Task: estimate the HSE result for Co1 F6 Pt1 in P-31c (remark: doubtful).
Answer: hole conductivity effective mass (directional harmonic mean) 6.839 m_e

Task: estimate the rev-vdW-DF2 result for N2 O2 Pt1 in R-3m.
Answer: hole conductivity effective mass (directional harmonic mean) 3.588 m_e, arithmetic mean of the Voigt and Reuss shear moduli 26.73 GPa, Young's modulus (Voigt–Reuss–Hill average) 66.95 GPa, elastic stiffness constant C11 197.4 GPa and elastic stiffness constant C12 50.99 GPa

Task: estimate the GGA-PBEsol result for Al2 Ga3 In1 N6 in R3 ((11-20) in-plane biaxial strain of -2%).
Answer: hole conductivity effective mass (directional harmonic mean) 0.562 m_e, E_strain 10.78 meV/atom and half-trace of the in-plane stress tensor (compression negative) -7.384 GPa

Task: estimate the r2SCAN+D3(BJ) result for Hf2 S5 Se3 Sn2 in Cm (remark: doubtful).
Answer: hole conductivity effective mass (directional harmonic mean) 0.614 m_e

Q: What does r²SCAN give for AgInSTe in Cc?
A: The hole conductivity effective mass (directional harmonic mean) is 0.230 m_e.

Q: What does HSE give for In2 S1 Se1 in Pmn21 (m/n superlattice, m = 2, n = 2)?
A: The hole conductivity effective mass (directional harmonic mean) is 0.576 m_e and the median optical excitation energy is 4.636 eV.

Task: estimate the r2SCAN+D3(BJ) result for As2 O6 U1 in C2/m.
Answer: hole conductivity effective mass (directional harmonic mean) 1.323 m_e

Q: What does r2SCAN+rVV10 give for Ag1 K7 O4 in Imm2 (remark: doubtful)?
A: The hole conductivity effective mass (directional harmonic mean) is 4.074 m_e.

Q: What does r²SCAN give for Al1 Ga1 S1 Se1 Te1 in Pc (m/n superlattice, m = 2, n = 2)?
A: The hole conductivity effective mass (directional harmonic mean) is 0.578 m_e.

Q: What does GGA-PBEsol give for Ba2CaB2O6 in R-3m?
A: The hole conductivity effective mass (directional harmonic mean) is 1.503 m_e.

Task: estimate the GGA-PBEsol result for Al4 As6 Ga1 In1 in P3m1.
Answer: hole conductivity effective mass (directional harmonic mean) 0.226 m_e, arithmetic mean of the Voigt and Reuss shear moduli 35.99 GPa, Young's modulus (Voigt–Reuss–Hill average) 91.85 GPa, elastic stiffness constant C11 120.7 GPa and elastic stiffness constant C12 47.22 GPa

Task: estimate the HSE result for hafnon (HfSiO4) ([001] axis strained uniaxially by +1%) (remark: doubtful: two programs disagree under PBEsol).
Answer: hole conductivity effective mass (directional harmonic mean) 2.153 m_e

Task: estimate the HSE06+D3(BJ) result for C2H3N in P21/c (remark: doubtful).
Answer: hole conductivity effective mass (directional harmonic mean) 6.936 m_e

Q: What does rev-vdW-DF2 give for Au2B2S2TeSe in C2 (remark: doubtful: the gap is so narrow that the bands may be inverted)?
A: The hole conductivity effective mass (directional harmonic mean) is 0.498 m_e.

Q: What does r²SCAN give for I3 Np1 in P63/m (remark: not the ground state; doubtful)?
A: The hole conductivity effective mass (directional harmonic mean) is 4.627 m_e, the arithmetic mean of the Voigt and Reuss shear moduli is 10.04 GPa, the Young's modulus (Voigt–Reuss–Hill average) is 25.72 GPa, the elastic stiffness constant C11 is 25.19 GPa, the elastic stiffness constant C12 is 11.23 GPa and the elastic stiffness constant C13 is 24.69 GPa.

Task: estimate the MGGAC result for F6 Ge1 Sc1 Tl1 in P312.
Answer: hole conductivity effective mass (directional harmonic mean) 2.189 m_e

Q: What does MGGAC give for PbHg2ZnTe4 in P-4m2 (remark: doubtful)?
A: The hole conductivity effective mass (directional harmonic mean) is 0.728 m_e.

Q: What does MS2 give for KRuAlH6 in P312 (remark: doubtful)?
A: The hole conductivity effective mass (directional harmonic mean) is 8.083 m_e.

Q: What does TASK give for Ba2 O6 S1 Sr1 in Fm-3m (remark: doubtful)?
A: The hole conductivity effective mass (directional harmonic mean) is 2.691 m_e.

Task: estimate the PBEsol+U result for ZnAl2S2TeSe in P1.
Answer: hole conductivity effective mass (directional harmonic mean) 0.893 m_e

Task: estimate the GGA-PBEsol result for Ge3 Si1 in C2/m ([100] axis strained uniaxially by +1.5%) (remark: doubtful: the gap is so narrow that the bands may be inverted).
Answer: hole conductivity effective mass (directional harmonic mean) 0.074 m_e

Task: estimate the GGA-PBEsol result for calcite-type MgCO3.
Answer: hole conductivity effective mass (directional harmonic mean) 2.935 m_e

Task: estimate the rev-vdW-DF2 result for Au1 Cs1 in Pm-3m (pressure: 2 GPa).
Answer: hole conductivity effective mass (directional harmonic mean) 0.122 m_e

Q: What does r2SCAN+rVV10 give for C14H14I6Sn in Cc (remark: doubtful)?
A: The hole conductivity effective mass (directional harmonic mean) is 1.073 m_e.